Simulation summary

Task: estimate the r²SCAN result for strontium orthostannate (P21/c) (uniaxial strain ε = +0.8% along [010]).
Answer: longest distance from O to its first shell of neighbours 1.985 Å and mean transverse strain -0.236 %